First-principles data

Formula & Symmetry & Functional & Remark & Result \\
\hline
orthorhombic WRh & Pmma, orthorhombic & WC & - & electronic DOS in a window of about ±0.4 eV centered on the Fermi energy 0.748 states/eV per atom \\
CaUSi4 & Pmma & PBEsol & not the ground state & electronic DOS in a window of about ±0.4 eV centered on the Fermi energy 1.139 states/eV per atom; spin polarization near EF 31.55 %; maximum site-projected spin moment 1.200 Bohr magnetons \\